DFT results

Task: estimate the r2SCAN result for the 197Au Mössbauer spectrum of TaNi4Au (F-43m).
Answer: nuclear quadrupole splitting of Au 0.00 mm/s